crystal	symmetry	case	theory	RPBE adsorption energy of N [eV]
OsB	P-6m2	(10-10) surface	RPBE	-0.68